Formula; Space group; Case; Theory; Remark; Result
Bi1 Ge2 Pd6; P-62c; -; r2SCAN+rVV10; -; "calculated density 11.39 g/cm3; decomposition energy ΔEd (compound minus competing phases) 38 meV/atom; cohesive energy per atom 4.56 eV per atom; density of states at the Fermi level 0.17 per eV per atom"
Cu2 Ni1 Si1; P4/nmm; -; r²SCAN; -; "calculated density 7.92 g/cm3; decomposition energy ΔEd (compound minus competing phases) 61 meV/atom; cohesive energy per atom 4.47 eV per atom; density of states at the Fermi level 0.40 per eV per atom"
As3 Cr1 Fe3; Pnma; -; r2SCAN+rVV10; -; "calculated density 7.05 g/cm3; decomposition energy ΔEd (compound minus competing phases) 86 meV/atom; cohesive energy per atom 4.07 eV per atom; density of states at the Fermi level 0.53 per eV per atom"
Ca1 Ge1 Pt1; Pnma; -; r²SCAN; -; "calculated density 8.69 g/cm3; decomposition energy ΔEd (compound minus competing phases) -19 meV/atom; cohesive energy per atom 4.86 eV per atom; density of states at the Fermi level 0.41 per eV per atom"
bismuth silicon aluminum oxide glass (Bi0.67Si0.2Al0.13O1.6); -; -; r2SCAN+rVV10; a learned potential made the glass; "mass density (ρ) 7.045 g/cm3; Young's modulus 57.059 GPa; average number of nearest neighbors per cation 4.822; average bond length d_avg 2.119 Å; formation energy relative to the pure elements -1.947 eV per atom"
BaPtSi; I41md; -; r²SCAN; -; "calculated density 7.98 g/cm3; decomposition energy ΔEd (compound minus competing phases) 235 meV/atom; cohesive energy per atom 4.97 eV per atom; density of states at the Fermi level 0.38 per eV per atom"
C1 Er2 Sn1; Pmma; non-spin-polarized; r²SCAN; -; "calculated density 8.95 g/cm3; density of states at the Fermi level 0.313 per eV per atom"
Cu3 Pd1 Sn4 Sr2; P-4m2; -; r²SCAN; -; calculated density 7.00 g/cm3
non-crystalline Ti-Ta-P (24 at.% Ta and 12 at.% P, balance Ti); -; -; r²SCAN; a learned potential made the glass; "mass density (ρ) 7.682 g/cm3; mean coordination number 12.197; average bond length d_avg 2.882 Å; formation energy relative to the pure elements -0.232 eV per atom"
Ag1 Al1 Co2; P4/mmm; -; GGA-PBEsol; -; "calculated density 8.355 g/cm3; nearest-neighbor distance averaged over all atoms 2.602 Å; lattice parameter a 3.710 Å; lattice parameter c 3.648 Å; ⟨d⟩ from the Ag site to its 12 NNs 2.609 Å"
Ga1 Mg3 Rh3; I4mm; -; DFT-LDA; -; "calculated density 7.30 g/cm3; density of states at the Fermi level 0.27 per eV per atom"
Cs1 In1 O2; Pbca; -; r²SCAN; -; "calculated density 5.50 g/cm3; decomposition energy ΔEd (compound minus competing phases) 3 meV/atom; cohesive energy per atom 3.87 eV per atom"